Computed values

compound & space group & method & result \\
\hline
Mg2CsF5 & Imma, no. 74 & r²SCAN & occupied Cs p-band center -4.57 eV; E_min(F p band) − E_max(Cs p band) 0.72 eV \\
AlLiCs2Cl6 & Fm-3m, no. 225 & r2SCAN+rVV10 & occupied Cs p-band center -5.66 eV \\